Simulation summary

* Cu2Si (P4/nmm): r²SCAN cell volume V (Z = 2) 75.95 Å³
* Be6Ru2La (No. 65): GGA-PBEsol unit-cell volume (Z = 2) 225.0 Å³
* Si8C7Ge (No. 6): PET-OMAD-S (machine-learned potential) cell volume V (Z = 1) 182.2 Å³
* Co2Cs2Te2Cl (No. 139): r2SCAN+rVV10 cell volume 406.1 Å³, number of atoms in the cell 14
* BAl3As4 (No. 160): GGA-PBEsol volume of the conventional unit cell (hexagonal axes) 495.3 Å³, number of formula units Z 3, volume per atom 20.64 Å³
* CuAgF6 (No. 148): r2SCAN+rVV10 cell volume (hexagonal axes, Z = 3) 277.0 Å³
* OsK2Cl3Br3 (No. 42): MACE-MPA-0 (machine-learned potential) volume of the unit cell 1110 Å³, number of atoms in the cell 36
* Ge4Se3Te (No. 160): PET-MAD-S 1.6 (machine-learned potential) unit-cell volume (hexagonal axes, 24 atoms) 657.5 Å³
* Li3NbO4 (Pnma): r²SCAN cell volume (Z = 4) 368.7 Å³
* InAu2 (No. 194): GGA-PBEsol unit cell volume 113.3 Å³, number of formula units Z 2
* TaWSe3Te (P3m1): HSE06+D3(BJ) unit cell volume (6 atoms) 124.4 Å³, volume per atom 20.73 Å³
* Cs4BrCl3 (Pm-3m): r2SCAN+rVV10 unit cell volume (8 atoms) 344.2 Å³